Calculated properties

1. cubic silver(I) oxide (Pn-3m): PET-OMat-S (machine-learned potential) conventional cell volume 111.4 Å³, number of atoms in the cell 6, volume per atom 18.57 Å³
2. monoclinic Ta2P2TeSe (C2): HSE06 volume of the unit cell 219.6 Å³, number of formula units Z 2
3. tetragonal PtS (platinum(II) sulfide) (P42/mmc): PBEsol cell volume 73.21 Å³, number of formula units Z 2
4. tetragonal Zn5S2Se2Te (I-4m2): r²SCAN unit-cell volume 449.6 Å³, number of formula units Z 2